DFT results

formula & symmetry & case & method & remark & result \\
\hline
Zr2(PO4)2(SeO4) & Cc & - & HSE06 hybrid DFT & - & computed Eg^dir 5.43 eV; computed Eg (with SOC) 5.43 eV \\
rhombohedral GeInSe & R-3m & carriers: both & HSE06 hybrid DFT & - & min[E_VB1(k) − E_VB2(k)] for the top two valence bands near the VBM (HSE06) 0.32 eV; electron–hole directional contrast (HSE06) 9.5; average effective mass of the heavier carrier (HSE06) 0.22 mₑ \\
tetragonal AgGaHg2S4 & I-42m & hydrogen interstitial (H_i), in the growth that favours it most & r2SCAN with HSE06 band edges & - & energy of formation for net charge +1 with the electron chemical potential at the VBM 0.05 eV; energy of formation for net charge 0 with the electron chemical potential at the VBM 1.23 eV \\
PbAu2Cl8 & I422 & - & r2SCAN+rVV10 shifted to the HSE06 gap & - & computed energy difference ΔE (absorption onset minus band gap) 0.35 eV; threshold energy for direct absorption of 10 per micrometer 2.87 eV; direct contribution to the absorption coefficient at 589 nm 0.00 per μm; theoretical maximum power conversion efficiency of a 0.5 μm thick solar cell from direct absorption 9.7 % \\
CdI2-type hafnium disulfide & - & hole transport & HSE06 with spin–orbit coupling & - & thermoelectric power at 300 K and a carrier density of 1e+18 cm⁻³ 576 μV/K; thermoelectric power at 300 K and a carrier density of 1e+19 cm⁻³ 378 μV/K; thermoelectric power at 300 K and a carrier density of 1e+20 cm⁻³ 182 μV/K; thermoelectric power at 300 K and a carrier density of 1e+21 cm⁻³ 47 μV/K \\
orthorhombic NbO5Ti2 & Pmn21 & - & r2SCAN+U & - & total magnetic moment per atom 0.00 Bohr magnetons per atom \\
Sr8Co4Fe4O23 & Imm2 & - & r2SCAN+U & - & Fe-site Vzz 3.80 ×10²¹ V/m²; electric field gradient asymmetry η at the iron nucleus 0.57 \\
molybdenum trioxide-II & - & - & r2SCAN+rVV10 & - & elastic modulus c11 165 GPa; elastic modulus c12 54.2 GPa; elastic modulus c13 24.2 GPa; elastic modulus c22 283 GPa; elastic modulus c23 39.4 GPa; elastic modulus c33 43.6 GPa \\
cubic ordered Ga0.25Al0.75Sb & P-43m & at 600 K & r2SCAN+rVV10 & - & median mean free path (MFP) of heat-conducting phonons 330 nm; median group velocity vg of the heat carriers 2.5 km/s; median heat-carrier lifetime 140 ps \\
cubic PdPt7 & Fm-3m & - & r2SCAN meta-GGA & - & total magnetic moment per atom 0.20 Bohr magnetons per atom \\
Ba3Pd2 & P63/mmc & - & GGA-PBEsol & - & crystal density 6.12 g/cm^3; E_hull (compound itself excluded from the hull) 34 meV atom⁻¹; Fermi-level density of states 0.39 per eV per atom \\
tetragonal ordered SnSi1.5Ge1.5C & I-4m2 & - & vdW-DF3-opt1 & doubtful: it includes the strain energy of another functional's geometry & formation energy from the elements 0.38 eV/atom \\
triclinic As3Ru & P-1 & - & r2SCAN meta-GGA & - & elastic modulus c11 253 GPa; elastic modulus c12 72.4 GPa; elastic modulus c13 48.0 GPa; elastic modulus c22 258 GPa; elastic modulus c23 67.3 GPa; elastic modulus c33 275 GPa \\
monoclinic Na2Se3U & C2/m & - & r2SCAN+rVV10 & - & U-projected spin moment magnitude from a calculation with spin-orbit coupling 1.89 μB \\
trigonal AsCaI6K & P312 & - & HSE06 hybrid DFT & - & computed Eg^dir 3.23 eV; computed Eg (with SOC) 2.92 eV; computed minimum direct band gap with spin-orbit coupling 2.94 eV \\
orthorhombic Bi3Br2KO4 & Amm2 & - & r2SCAN shifted to the HSE06 gap & - & threshold energy for direct absorption of 1 per micrometer 3.80 eV; computed energy difference ΔE (absorption onset minus band gap) 0.52 eV; threshold energy for direct absorption of 10 per micrometer 4.18 eV; direct contribution to the absorption coefficient at 589 nm 0.00 per μm; theoretical maximum power conversion efficiency of a 0.5 μm thick solar cell from direct absorption 0.2 % \\